Simulation summary

| formula | symmetry | method | remark | result |
|---|---|---|---|---|
| Ga₄HgAs₄S | No. 160 | r²SCAN + SOC | The undoped crystal's own electrons and holes change the coefficient by 10 μV/K or more up to 10¹⁸ per cm³ at 900 K, and the second set's often at heavier doping and lower temperature too. Those values hang on the gap, and on giving electrons and holes the same relaxation time. r2SCAN usually makes a gap too narrow. HSE06 gives these bands a gap of 1.01 eV | thermoelectric power of the undoped crystal at 300 K with density-of-states scattering -981 μV K⁻¹; thermoelectric power of the undoped crystal at 600 K with density-of-states scattering -494 μV K⁻¹; thermoelectric power of the undoped crystal at 900 K with density-of-states scattering -321 μV K⁻¹ |
| Al₃AgAs₂Te₂ | No. 115 | r²SCAN + SOC | The undoped crystal's own electrons and holes change the coefficient by 10 μV/K or more up to 10¹⁸ per cm³ at 900 K, and the second set's often at heavier doping and lower temperature too. Those values hang on the gap, and on giving electrons and holes the same relaxation time. r2SCAN usually makes a gap too narrow. HSE06 gives these bands a gap of 1.46 eV | thermoelectric power of the undoped crystal at 600 K with density-of-states scattering -890 μV K⁻¹; thermoelectric power of the undoped crystal at 900 K with density-of-states scattering -586 μV K⁻¹ |
| BaPdS2 | Cmcm | HSE06 + SOC | - | thermoelectric power of the undoped crystal at 600 K with density-of-states scattering -965 μV K⁻¹; thermoelectric power of the undoped crystal at 900 K with density-of-states scattering -635 μV K⁻¹ |
| ordered Mg₀.₂₅Hg₀.₇₅Te | No. 215 | r²SCAN + SOC | The undoped crystal's own electrons and holes change the coefficient by 10 μV/K or more up to 10¹⁸ per cm³ at 300 K, up to 10¹⁹ at 600 K and up to 10¹⁹ at 900 K, and the second set's often at heavier doping and lower temperature too. Those values, of which some even have their sign reversed, hang on the gap, and on giving electrons and holes the same relaxation time. r2SCAN usually makes a gap too narrow. HSE06 gives these bands a gap of 0.48 eV | thermoelectric power of the undoped crystal at 300 K with density-of-states scattering -209 μV K⁻¹; thermoelectric power of the undoped crystal at 600 K with density-of-states scattering -99 μV K⁻¹; thermoelectric power of the undoped crystal at 900 K with density-of-states scattering -72 μV K⁻¹ |
| magnesium aluminum silicide MgAl₂Si₂ | No. 164 | HSE06 + SOC | - | thermoelectric power of the undoped crystal at 300 K with density-of-states scattering -20 μV K⁻¹; thermoelectric power of the undoped crystal at 600 K with density-of-states scattering -27 μV K⁻¹; thermoelectric power of the undoped crystal at 900 K with density-of-states scattering -32 μV K⁻¹ |
| Mg3Si9B36C | R3m | HSE06 + SOC | - | thermoelectric power of the undoped crystal at 900 K with density-of-states scattering -793 μV K⁻¹ |
| CuYBaSeS₂ | No. 63 | HSE06 + SOC | - | thermoelectric power of the undoped crystal at 900 K with density-of-states scattering -764 μV K⁻¹ |
| silver cadmium gallium selenide AgCd₂GaSe₄ | No. 121 | r²SCAN + SOC | The undoped crystal's own electrons and holes change the coefficient by 10 μV/K or more up to 10¹⁸ per cm³ at 900 K, and the second set's often at heavier doping and lower temperature too. Those values hang on the gap, and on giving electrons and holes the same relaxation time. r2SCAN usually makes a gap too narrow. HSE06 gives these bands a gap of 1.39 eV | thermoelectric power of the undoped crystal at 600 K with density-of-states scattering -713 μV K⁻¹; thermoelectric power of the undoped crystal at 900 K with density-of-states scattering -458 μV K⁻¹ |
| SnAg₂TeSe₂ | No. 36 | HSE06 + SOC | - | thermoelectric power of the undoped crystal at 600 K with density-of-states scattering -522 μV K⁻¹; thermoelectric power of the undoped crystal at 900 K with density-of-states scattering -342 μV K⁻¹ |
| InGeSe3 | P-31m | r²SCAN + SOC | The undoped crystal's own electrons and holes change the coefficient by 10 μV/K or more up to 10¹⁸ per cm³ at 900 K, and the second set's often at heavier doping and lower temperature too. Those values hang on the gap, and on giving electrons and holes the same relaxation time. r2SCAN usually makes a gap too narrow. HSE06 gives these bands a gap of 1.38 eV | thermoelectric power of the undoped crystal at 600 K with density-of-states scattering -836 μV K⁻¹; thermoelectric power of the undoped crystal at 900 K with density-of-states scattering -545 μV K⁻¹ |
| Sr2CaIn2As4 | C2/m | r²SCAN + SOC | The undoped crystal's own electrons and holes change the coefficient by 10 μV/K or more up to 10¹⁸ per cm³ at 600 K and up to 10¹⁹ at 900 K, and the second set's often at heavier doping and lower temperature too. Those values, of which some even have their sign reversed, hang on the gap, and on giving electrons and holes the same relaxation time. r2SCAN usually makes a gap too narrow. HSE06 gives these bands a gap of 0.73 eV | thermoelectric power of the undoped crystal at 300 K with density-of-states scattering -623 μV K⁻¹; thermoelectric power of the undoped crystal at 600 K with density-of-states scattering -314 μV K⁻¹; thermoelectric power of the undoped crystal at 900 K with density-of-states scattering -207 μV K⁻¹ |
| hafnium titanium platinum antimonide HfTi₂Pt₄Sb₄ | No. 121 | r²SCAN + SOC | The undoped crystal's own electrons and holes change the coefficient by 10 μV/K or more up to 10¹⁹ per cm³ at 900 K, and the second set's often at heavier doping and lower temperature too. Those values hang on the gap, and on giving electrons and holes the same relaxation time. HSE06 gives these bands a gap of 1.36 eV | thermoelectric power of the undoped crystal at 600 K with density-of-states scattering -200 μV K⁻¹; thermoelectric power of the undoped crystal at 900 K with density-of-states scattering -106 μV K⁻¹ |
| Bi₃AsS₆ | No. 36 | HSE06 + SOC | - | thermoelectric power of the undoped crystal at 900 K with density-of-states scattering -142 μV K⁻¹ |
| ordered In₀.₈₇₅Al₀.₁₂₅Sb | No. 216 | HSE06 + SOC | - | thermoelectric power of the undoped crystal at 300 K with density-of-states scattering -600 μV K⁻¹; thermoelectric power of the undoped crystal at 600 K with density-of-states scattering -282 μV K⁻¹; thermoelectric power of the undoped crystal at 900 K with density-of-states scattering -184 μV K⁻¹ |
| W2NiB2 | Immm | HSE06 + SOC | - | thermoelectric power of the undoped crystal at 300 K with density-of-states scattering 3 μV K⁻¹; thermoelectric power of the undoped crystal at 600 K with density-of-states scattering 4 μV K⁻¹; thermoelectric power of the undoped crystal at 900 K with density-of-states scattering 5 μV K⁻¹ |
| potassium palladium arsenide K₂PdAs₂ | No. 63 | r²SCAN + SOC | The undoped crystal's own electrons and holes change the coefficient by 10 μV/K or more up to 10¹⁸ per cm³ at 600 K and up to 10¹⁹ at 900 K, and the second set's often at heavier doping and lower temperature too. Those values hang on the gap, and on giving electrons and holes the same relaxation time. r2SCAN usually makes a gap too narrow. HSE06 gives these bands a gap of 1.53 eV | thermoelectric power of the undoped crystal at 600 K with density-of-states scattering 387 μV K⁻¹; thermoelectric power of the undoped crystal at 900 K with density-of-states scattering 316 μV K⁻¹ |
| Sr-Hg-Sn compound SrHg₂Sn₂ | No. 12 | r²SCAN + SOC | The undoped crystal's own electrons and holes change the coefficient by 10 μV/K or more up to 10²¹ per cm³ at 300 K, up to 10²¹ at 600 K and up to 10²¹ at 900 K, and the second set's often at heavier doping and lower temperature too. Those values, of which some even have their sign reversed, hang on the overlap, and on giving electrons and holes the same relaxation time. r2SCAN can close a real gap | thermoelectric power of the undoped crystal at 300 K with density-of-states scattering -3 μV K⁻¹; thermoelectric power of the undoped crystal at 600 K with density-of-states scattering -1 μV K⁻¹; thermoelectric power of the undoped crystal at 900 K with density-of-states scattering 0 μV K⁻¹ |
| BaTaSe3 | P63/mmc | r²SCAN + SOC | The undoped crystal's own electrons and holes change the coefficient by 10 μV/K or more up to 10²¹ per cm³ at 300 K, up to 10²¹ at 600 K and up to 10²¹ at 900 K, and the second set's often at heavier doping and lower temperature too. Those values, of which some even have their sign reversed, hang on the overlap, and on giving electrons and holes the same relaxation time. r2SCAN can close a real gap | thermoelectric power of the undoped crystal at 300 K with density-of-states scattering 28 μV K⁻¹; thermoelectric power of the undoped crystal at 600 K with density-of-states scattering 53 μV K⁻¹; thermoelectric power of the undoped crystal at 900 K with density-of-states scattering 68 μV K⁻¹ |
| magnesium copper zinc phosphide Mg₃Cu₂Zn₂P₄ | No. 164 | r²SCAN + SOC | The undoped crystal's own electrons and holes change the coefficient by 10 μV/K or more up to 10²⁰ per cm³ at 300 K, up to 10²⁰ at 600 K and up to 10²⁰ at 900 K, and the second set's often at heavier doping and lower temperature too. Those values, of which some even have their sign reversed, hang on the overlap, and on giving electrons and holes the same relaxation time. r2SCAN can close a real gap. HSE06 gives these bands a gap of 0.13 eV | thermoelectric power of the undoped crystal at 300 K with density-of-states scattering 26 μV K⁻¹; thermoelectric power of the undoped crystal at 600 K with density-of-states scattering 35 μV K⁻¹; thermoelectric power of the undoped crystal at 900 K with density-of-states scattering 32 μV K⁻¹ |
| ordered BaTe₀.₂S₀.₈ | No. 12 | r²SCAN + SOC | - | thermoelectric power of the undoped crystal at 900 K with density-of-states scattering -882 μV K⁻¹ |
| thorium aluminum carbide ThAl₄C₄ | No. 87 | r²SCAN + SOC | The undoped crystal's own electrons and holes change the coefficient by 10 μV/K or more up to 10¹⁹ per cm³ at 300 K, up to 10²⁰ at 600 K and up to 10²⁰ at 900 K, and the second set's often at heavier doping and lower temperature too. Those values, of which some even have their sign reversed, hang on the gap, and on giving electrons and holes the same relaxation time. r2SCAN usually makes a gap too narrow. HSE06 gives these bands a gap of 0.35 eV | thermoelectric power of the undoped crystal at 300 K with density-of-states scattering -69 μV K⁻¹; thermoelectric power of the undoped crystal at 600 K with density-of-states scattering -120 μV K⁻¹; thermoelectric power of the undoped crystal at 900 K with density-of-states scattering -130 μV K⁻¹ |
| yttrium tantalum nitride YTa₃N₆ | No. 11 | r²SCAN + SOC | The undoped crystal's own electrons and holes change the coefficient by 10 μV/K or more up to 10¹⁹ per cm³ at 900 K, and the second set's often at heavier doping and lower temperature too. Those values hang on the gap, and on giving electrons and holes the same relaxation time. r2SCAN usually makes a gap too narrow. HSE06 gives these bands a gap of 1.29 eV | thermoelectric power of the undoped crystal at 600 K with density-of-states scattering -310 μV K⁻¹; thermoelectric power of the undoped crystal at 900 K with density-of-states scattering -305 μV K⁻¹ |
| BiAgSeS | No. 186 | HSE06 + SOC | - | thermoelectric power of the undoped crystal at 600 K with density-of-states scattering -679 μV K⁻¹; thermoelectric power of the undoped crystal at 900 K with density-of-states scattering -442 μV K⁻¹ |
| CdIn₂Se₄ (cadmium indium selenide) | No. 121 | HSE06 + SOC | - | thermoelectric power of the undoped crystal at 900 K with density-of-states scattering -872 μV K⁻¹ |